First-principles data

AlGa2P3 (space group P3m1) was studied in GGA-PBE, where its unit cell volume equals 127.1 Å³ and its number of formula units Z equals 1.
Within GGA-PBEsol, SnRhIrSc3 (space group I4/mmm) is found to have a unit cell volume (24 atoms) of 438.3 Å³.
CdSn4SeTe4 (space group R3m) was studied in r2SCAN+rVV10, where its unit cell volume (hexagonal axes) equals 894.0 Å³ and its number of atoms in the cell equals 30.
Within MACE-MPA-0 (machine-learned potential), GaCoIrSc (space group F-43m) is found to have a unit cell volume (Z = 4) of 232.3 Å³.
Within r2SCAN+D3(BJ), C10H10Au2Cl2N2Se2 (space group P-1) is found to have a unit cell volume (Z = 2) of 755.4 Å³.
Within HSE, Cd2Si2SbAs3 (space group C2) is found to have a unit cell volume (16 atoms) of 407.2 Å³.
Within r2SCAN+rVV10, Cs2ThS4H2 (space group P-1) is found to have a unit cell volume of 252.7 Å³ and a number of atoms in the cell of 9.
delafossite CuLaO2 (space group R-3m) was studied in MACE-MPA-0 (machine-learned potential), where its unit cell volume (hexagonal axes) equals 221.1 Å³ and its number of atoms in the cell equals 12.
InScN2 (space group P-4m2) was studied in r²SCAN, where its unit cell volume (4 atoms) equals 59.97 Å³ and its volume per atom equals 14.99 Å³.
Within DFT-LDA, Zn7CdS8 (space group P3m1) is found to have a unit cell volume (16 atoms) of 313.0 Å³.
LuYAt6 (space group Amm2) was studied in PET-MAD-S 1.6+D3(BJ) (machine-learned potential), where its unit cell volume (Z = 2) equals 633.1 Å³.
Within r²SCAN, BiRbTe2 (space group R-3m) is found to have a unit cell volume (hexagonal axes, 12 atoms) of 470.5 Å³.
Si (space group P2_1/m) was studied in r²SCAN, where its unit cell volume equals 372.2 Å³, its number of atoms in the cell equals 18 and its volume per atom equals 20.68 Å³.
AlP (space group P42/mnm) was studied in GFN1-xTB (tight binding), where its unit cell volume (8 atoms) equals 180.1 Å³ and its volume per atom equals 22.52 Å³.
MoWSe2Te2 (space group P3m1) was studied in MACE-MPA-0+D3(BJ) (machine-learned potential), where its unit cell volume equals 134.1 Å³ and its number of formula units Z equals 1.
InNaGeO4 (space group I-4) was studied in r²SCAN, where its unit cell volume equals 225.3 Å³, its number of formula units Z equals 2 and its volume per atom equals 16.10 Å³.
Cs2PoCl6 (space group Fm-3m) was studied in r²SCAN, where its unit cell volume (Z = 4) equals 1210 Å³ and its volume per atom equals 33.61 Å³.
Sn2LaNaO6 (space group C2/m) was studied in GGA-PBE, where its unit cell volume (Z = 2) equals 363.2 Å³.
Within AM05, ZnMg2O3 (space group I4/mmm) is found to have a unit cell volume of 115.3 Å³ and a number of atoms in the cell of 12.
Within MACE-MPA-0 (machine-learned potential), MgNa2C2O6 (space group R-3) is found to have a unit cell volume (hexagonal axes, Z = 3) of 363.3 Å³ and a volume per atom of 11.01 Å³.
Within BEEF-vdW, 1T-MnSe2 (space group P-3m1) (remark: doubtful: it relaxed to a cell whose proportions differ from the given one's by over 8%) is found to have a unit cell volume (3 atoms) of 70.89 Å³ and a volume per atom of 23.63 Å³.
Within MACE-MPA-0 (machine-learned potential), LaYFe2O6 (space group R32) is found to have a unit cell volume (hexagonal axes, Z = 3) of 365.4 Å³ and a volume per atom of 12.18 Å³.
CsKNH5 (space group Cm) was studied in PET-MAD-S 1.6 (machine-learned potential), where its unit cell volume equals 287.1 Å³ and its number of atoms in the cell equals 16.
Within r²SCAN, NbMn2Si (space group Fm-3m) is found to have a unit cell volume (16 atoms) of 198.6 Å³.